Calculated properties

Q: What does r2SCAN+rVV10 give for CoTa2Se5 in Cmcm, No. 63?
A: The E above hull is 0.0 meV/atom, the cohesive energy per atom is 5.19 eV atom⁻¹, the N(E_F) is 0.24 per eV per atom, the γ_bare is 4.48 mJ/(mol K²), the ρ is 7.69 g/cm³ and the formation energy per atom including spin-orbit coupling is -0.790 eV atom⁻¹.

Q: What does r2SCAN give for Y2MgRh in P4/mmm, No. 123?
A: The E above hull is 45 meV/atom, the cohesive energy per atom is 4.34 eV atom⁻¹, the N(E_F) is 0.71 per eV per atom, the γ_bare is 6.72 mJ/(mol K²) and the ρ is 5.27 g/cm³.

Task: estimate the r2SCAN result for NbFePt4 in C2/m, No. 12.
Answer: E above hull 81 meV/atom, cohesive energy per atom 6.15 eV atom⁻¹, N(E_F) 0.55 per eV per atom, γ_bare 7.74 mJ/(mol K²), ρ 16.95 g/cm³ and formation energy per atom including spin-orbit coupling -0.495 eV atom⁻¹

Q: What does r2SCAN give for Pd5Cu7 in C2/m?
A: The E above hull is 20 meV/atom, the cohesive energy per atom is 4.08 eV atom⁻¹, the N(E_F) is 0.35 per eV per atom, the γ_bare is 9.7 mJ/(mol K²) and the ρ is 10.4 g/cm³.

Task: estimate the r2SCAN+rVV10 result for Y2Fe in I4/mmm.
Answer: E above hull 178 meV/atom, cohesive energy per atom 4.36 eV atom⁻¹, N(E_F) 1.13 per eV per atom, γ_bare 7.95 mJ/(mol K²) and ρ 5.16 g/cm³

Task: estimate the r2SCAN result for La3Ga4Sn2 in C2/m, No. 12.
Answer: E above hull 6 meV/atom, cohesive energy per atom 4.10 eV atom⁻¹, N(E_F) 0.34 per eV per atom, γ_bare 7.29 mJ/(mol K²), ρ 6.65 g/cm³ and formation energy per atom including spin-orbit coupling -0.810 eV atom⁻¹

Q: What does r2SCAN give for ZrIr in Pnma, No. 62?
A: The E above hull is 19 meV/atom, the cohesive energy per atom is 7.36 eV atom⁻¹, the N(E_F) is 0.51 per eV per atom, the γ_bare is 2.38 mJ/(mol K²), the ρ is 12.82 g/cm³ and the formation energy per atom including spin-orbit coupling is -0.941 eV atom⁻¹.

Task: estimate the r2SCAN result for TiPd12Au3 in P4/mmm.
Answer: E above hull 15 meV/atom, cohesive energy per atom 4.24 eV atom⁻¹, N(E_F) 0.99 per eV per atom, γ_bare 37.3 mJ/(mol K²), ρ 12.95 g/cm³ and formation energy per atom including spin-orbit coupling -0.231 eV atom⁻¹

Task: estimate the r2SCAN+rVV10 result for Pu3Br7Cl in P3m1, No. 156.
Answer: E above hull 67 meV/atom, cohesive energy per atom 4.01 eV atom⁻¹, N(E_F) 0.77 per eV per atom, γ_bare 19.9 mJ/(mol K²), ρ 5.63 g/cm³ and formation energy per atom including spin-orbit coupling -1.893 eV atom⁻¹

Task: estimate the r2SCAN result for Sr3FeRhO7 in I4mm.
Answer: E above hull 17 meV/atom, cohesive energy per atom 5.18 eV atom⁻¹, N(E_F) 0.25 per eV per atom, γ_bare 7.0 mJ/(mol K²) and ρ 5.83 g/cm³

Q: What does r2SCAN give for Ti2VC2 in C2/m, No. 12?
A: The E above hull is 73 meV/atom, the cohesive energy per atom is 6.62 eV atom⁻¹, the N(E_F) is 0.37 per eV per atom, the γ_bare is 4.30 mJ/(mol K²) and the ρ is 4.91 g/cm³.

Q: What does r2SCAN give for Zr2Rh3Sn2 in R3m, No. 160?
A: The E above hull is 0.0 meV/atom, the cohesive energy per atom is 5.76 eV atom⁻¹, the N(E_F) is 0.51 per eV per atom, the γ_bare is 8.47 mJ/(mol K²), the ρ is 9.25 g/cm³ and the formation energy per atom including spin-orbit coupling is -0.864 eV atom⁻¹.

Task: estimate the r2SCAN result for SrCu2InS4 in I-42m, No. 121.
Answer: E above hull 80 meV/atom, cohesive energy per atom 3.91 eV atom⁻¹, N(E_F) 0.44 per eV per atom, γ_bare 8.40 mJ/(mol K²) and ρ 4.54 g/cm³

Q: What does r2SCAN+rVV10 give for Sr3As in R-3m, No. 166?
A: The E above hull is 108 meV/atom, the cohesive energy per atom is 2.98 eV atom⁻¹, the N(E_F) is 0.48 per eV per atom, the γ_bare is 4.56 mJ/(mol K²) and the ρ is 2.94 g/cm³.

Q: What does r2SCAN give for ZnAl4 in I4/m, No. 87?
A: The E above hull is 31 meV/atom, the cohesive energy per atom is 3.14 eV atom⁻¹, the N(E_F) is 0.35 per eV per atom, the γ_bare is 4.05 mJ/(mol K²) and the ρ is 3.65 g/cm³.

Q: What does r2SCAN give for BaZnGe in P63/mmc, No. 194?
A: The E above hull is 0.0 meV/atom, the cohesive energy per atom is 3.06 eV atom⁻¹, the N(E_F) is 0.20 per eV per atom, the γ_bare is 1.44 mJ/(mol K²) and the ρ is 5.53 g/cm³.

Task: estimate the r2SCAN result for BaRhAgSn2 in I-4m2, No. 119.
Answer: E above hull 105 meV/atom, cohesive energy per atom 3.83 eV atom⁻¹, N(E_F) 0.72 per eV per atom, γ_bare 8.50 mJ/(mol K²), ρ 7.58 g/cm³ and formation energy per atom including spin-orbit coupling -0.454 eV atom⁻¹

Q: What does r2SCAN give for Zr6In2N in Fm-3m, No. 225?
A: The E above hull is 79 meV/atom, the cohesive energy per atom is 5.50 eV atom⁻¹, the N(E_F) is 0.91 per eV per atom, the γ_bare is 19.35 mJ/(mol K²) and the ρ is 7.19 g/cm³.

Q: What does r2SCAN give for MnCoSi2 in P4/mmm, No. 123?
A: The E above hull is 99 meV/atom, the cohesive energy per atom is 4.64 eV atom⁻¹, the N(E_F) is 0.15 per eV per atom, the γ_bare is 1.44 mJ/(mol K²) and the ρ is 6.82 g/cm³.

Task: estimate the r2SCAN result for Y4Ni3Ga16 in P4/mmm.
Answer: E above hull 17 meV/atom, cohesive energy per atom 3.84 eV atom⁻¹, N(E_F) 0.30 per eV per atom, γ_bare 16.1 mJ/(mol K²) and ρ 6.88 g/cm³

Q: What does r2SCAN give for Sr3Ca4Sn3N2 in Cmmm?
A: The E above hull is 11 meV/atom, the cohesive energy per atom is 3.64 eV atom⁻¹, the N(E_F) is 0.11 per eV per atom, the γ_bare is 3.2 mJ/(mol K²), the ρ is 4.27 g/cm³ and the formation energy per atom including spin-orbit coupling is -0.882 eV atom⁻¹.

Q: What does r2SCAN give for LaNi2Al in P63/mmc?
A: The E above hull is 6 meV/atom, the cohesive energy per atom is 4.70 eV atom⁻¹, the N(E_F) is 0.71 per eV per atom, the γ_bare is 6.68 mJ/(mol K²) and the ρ is 6.36 g/cm³.

Task: estimate the r2SCAN+rVV10 result for Ca2NiGe in R3m, No. 160.
Answer: E above hull 92 meV/atom, cohesive energy per atom 3.81 eV atom⁻¹, N(E_F) 0.61 per eV per atom, γ_bare 5.76 mJ/(mol K²) and ρ 3.27 g/cm³

Task: estimate the r2SCAN result for Ni8Sn2Sb in Immm, No. 71.
Answer: E above hull 55 meV/atom, cohesive energy per atom 4.30 eV atom⁻¹, N(E_F) 0.61 per eV per atom, γ_bare 15.9 mJ/(mol K²), ρ 9.35 g/cm³ and formation energy per atom including spin-orbit coupling -0.087 eV atom⁻¹